Within r2SCAN, Li7Pb2 (space group P-3m1) is found to have a unit cell volume (9 atoms) of 166.2 Å³.
Within r²SCAN+D3(BJ), C₂₂H₂₅Br₂NO₂S₂Ge (space group No. 2) is found to have a unit cell volume of 1215 Å³ and a number of atoms in the cell of 110.